{"compound": "K3 Po2", "space_group": "C2/c", "method": "r2SCAN+rVV10", "polonium electric field gradient (Vzz) [×10²¹ V/m²]": 90.4, "(Vxx − Vyy)/Vzz at the Po site": 0.04}
{"compound": "Pa2O2SeS2", "space_group": "R-3m", "method": "r2SCAN+rVV10", "protactinium electric field gradient (Vzz) [×10²¹ V/m²]": 66.8, "(Vxx − Vyy)/Vzz at the Pa site": 0.00, "oxygen electric field gradient (Vzz) [×10²¹ V/m²]": -2.60, "(Vxx − Vyy)/Vzz at the O site": 0.00, "magnitude of CQ(O) [MHz]": 1.61, "O NQR frequency ν_NQR (highest line) [MHz]": 0.483}
{"compound": "HfZr2Ni4P4", "space_group": "Pm", "method": "r2SCAN meta-GGA", "hafnium electric field gradient (Vzz) [×10²¹ V/m²]": -7.91, "(Vxx − Vyy)/Vzz at the Hf site": 0.25, "magnitude of CQ(Hf) [MHz]": 645, "Hf NQR frequency ν_NQR (highest line) [MHz]": 137}
{"compound": "Ba1 Ir1 O3", "space_group": "Cmcm", "method": "r2SCAN meta-GGA", "barium electric field gradient (Vzz) [×10²¹ V/m²]": 16.5, "(Vxx − Vyy)/Vzz at the Ba site": 0.54, "magnitude of CQ(Ba) [MHz]": 94.3, "Ba NQR frequency ν_NQR (highest line) [MHz]": 49.4}
{"compound": "Ca1 In4 Rh2 Y1", "space_group": "Amm2", "method": "r2SCAN meta-GGA", "calcium electric field gradient (Vzz) [×10²¹ V/m²]": 2.92, "(Vxx − Vyy)/Vzz at the Ca site": 0.96, "magnitude of CQ(Ca) [MHz]": 2.89, "Ca NQR frequency ν_NQR (highest line) [MHz]": 0.557, "yttrium electric field gradient (Vzz) [×10²¹ V/m²]": 8.27, "(Vxx − Vyy)/Vzz at the Y site": 0.83}
{"compound": "Ba1 Cu1 La1 Se2 Te1", "space_group": "Pnma", "method": "r2SCAN+rVV10", "barium electric field gradient (Vzz) [×10²¹ V/m²]": -3.10, "(Vxx − Vyy)/Vzz at the Ba site": 0.95, "magnitude of CQ(Ba) [MHz]": 17.7, "Ba NQR frequency ν_NQR (highest line) [MHz]": 10.1, "lanthanum electric field gradient (Vzz) [×10²¹ V/m²]": 4.07, "(Vxx − Vyy)/Vzz at the La site": 0.91}
{"compound": "Bi3 Rh1 Sr1", "space_group": "Pmn2₁", "method": "r2SCAN+rVV10", "strontium electric field gradient (Vzz) [×10²¹ V/m²]": -4.38, "(Vxx − Vyy)/Vzz at the Sr site": 0.49, "magnitude of CQ(Sr) [MHz]": 32.3, "Sr NQR frequency ν_NQR (highest line) [MHz]": 5.28, "rhodium electric field gradient (Vzz) [×10²¹ V/m²]": -3.68, "(Vxx − Vyy)/Vzz at the Rh site": 0.42}
{"compound": "TlOsOBr4", "space_group": "C2/m", "method": "r2SCAN+rVV10", "thallium electric field gradient (Vzz) [×10²¹ V/m²]": 5.11, "oxygen electric field gradient (Vzz) [×10²¹ V/m²]": 2.11, "(Vxx − Vyy)/Vzz at the O site": 0.35, "magnitude of CQ(O) [MHz]": 1.31, "O NQR frequency ν_NQR (highest line) [MHz]": 0.384}
{"compound": "CoSbSe", "space_group": "P213", "method": "r2SCAN meta-GGA", "cobalt electric field gradient (Vzz) [×10²¹ V/m²]": -2.94, "(Vxx − Vyy)/Vzz at the Co site": 0.00, "magnitude of CQ(Co) [MHz]": 29.8, "Co NQR frequency ν_NQR (highest line) [MHz]": 6.39, "antimony electric field gradient (Vzz) [×10²¹ V/m²]": 38.9, "(Vxx − Vyy)/Vzz at the Sb site": 0.00}
{"compound": "orthorhombic perovskite PrRuO₃", "method": "r2SCAN meta-GGA", "ruthenium electric field gradient (Vzz) [×10²¹ V/m²]": -12.4, "(Vxx − Vyy)/Vzz at the Ru site": 0.59, "magnitude of CQ(Ru) [MHz]": 138, "Ru NQR frequency ν_NQR (highest line) [MHz]": 39.2}
{"compound": "CuIr2O6", "space_group": "P42/mnm", "method": "r2SCAN+U", "copper electric field gradient (Vzz) [×10²¹ V/m²]": 15.4, "(Vxx − Vyy)/Vzz at the Cu site": 0.08, "magnitude of CQ(Cu) [MHz]": 82.1, "Cu NQR frequency ν_NQR (highest line) [MHz]": 41.1}
{"compound": "Ag1 Ca3 Ga3 Si2", "space_group": "P6̄2m", "method": "r2SCAN meta-GGA", "calcium electric field gradient (Vzz) [×10²¹ V/m²]": -0.82, "(Vxx − Vyy)/Vzz at the Ca site": 0.93, "magnitude of CQ(Ca) [MHz]": 0.813, "Ca NQR frequency ν_NQR (highest line) [MHz]": 0.158, "silver electric field gradient (Vzz) [×10²¹ V/m²]": -1.98, "(Vxx − Vyy)/Vzz at the Ag site": 0.00}